- amorphous Ge-Te-Sb (32 at.% Te and 21 at.% Sb, balance Ge): r2SCAN with HSE06's shift (remark: a learned potential made the glass) refractive index at 1550 nm 5.077
- amorphous Te-Ga-Ge (29 at.% Ga and 12 at.% Ge, balance Te): r2SCAN with HSE06's shift (remark: a learned potential made the glass) refractive index at 1550 nm 3.500
- amorphous Te-Sb-Sn-S (19 at.% Sb, 11 at.% Sn and 6 at.% S, balance Te): r2SCAN with HSE06's shift (remark: a learned potential made the glass) refractive index at 1550 nm 4.964
- amorphous As44S29Se27: r2SCAN with HSE06's shift (remark: a learned potential made the glass) refractive index at 1550 nm 2.662